Simulation summary

| Formula | Space group | Method | Result |
|---|---|---|---|
| Nb₂WMo₈ intermetallic | #12 | MACE-MPA-0 (machine-learned potential) | conventional cell volume (Z = 2) 355.7 Å³ |
| Ge₉Si | #44 | PBE | unit-cell volume 472.5 Å³; number of formula units Z 2 |
| PdNiGeSi | Pm | MACE-MPA-0 (machine-learned potential) | unit-cell volume (8 atoms) 113.4 Å³ |
| lanthanum tungsten nitride (LaWN₃) | #11 | PBEsol | conventional cell volume 164.1 Å³; number of formula units Z 2 |
| AlAs₂B₂P | #44 | PBEsol | unit-cell volume (Z = 2) 188.0 Å³; volume per atom 15.67 Å³ |
| PaFeAl₂ intermetallic | #63 | r²SCAN | cell volume 274.7 Å³; number of formula units Z 4 |
| copper niobium fluoride (CuNbF₈) | #12 | r²SCAN+rVV10 | volume of the conventional unit cell (Z = 4) 571.2 Å³ |
| BeGe₂HgP₄ | #82 | PBEsol | volume of the unit cell (16 atoms) 315.6 Å³ |
| Al₃B₃H₃O₁₂Y | #146 | r²SCAN+rVV10 | unit cell volume (hexagonal axes, 66 atoms) 543.8 Å³ |
| SnGeSb4Te8 | P2/m | PBE | cell volume 436.8 Å³; number of atoms in the cell 14 |
| Ag₂KPS₄ | #121 | r²SCAN+rVV10 | conventional cell volume (16 atoms) 353.4 Å³ |
| H2HgNCl | Pmma | MACE-MPA-0+D3(BJ) (machine-learned potential) | unit-cell volume 156.6 Å³; number of formula units Z 2; volume per atom 15.66 Å³ |
| Al₄AsN₃ | #166 | r²SCAN+rVV10 | conventional cell volume (hexagonal axes) 257.3 Å³; number of formula units Z 3 |
| AsLa₆S₅ | #12 | PET-OMat-S (machine-learned potential) | volume of the conventional unit cell (24 atoms) 626.7 Å³ |
| AgSScTe | #25 | SCAN | volume of the unit cell 93.07 Å³; number of formula units Z 1 |
| Ca₃YLu₂Ir₆ intermetallic | #65 | PBEsol | volume of the conventional unit cell (24 atoms) 450.2 Å³ |